DFT results

crystal; space group; theory; result
Hf3Zn2In; P4/mmm; r²SCAN; "volume of the unit cell 113.5 Å³; number of atoms in the cell 6; volume per atom 18.91 Å³"
ZnO (zinc oxide); -; r²SCAN; "volume of the conventional unit cell 47.24 Å³; number of formula units Z 2"
In3GaAlAsSb4; Pm; N12; "unit-cell volume 619.2 Å³; number of formula units Z 2"
Ta4WRu; P4/mmm; PET-OMat-S (machine-learned potential); "cell volume V 102.5 Å³; number of formula units Z 1"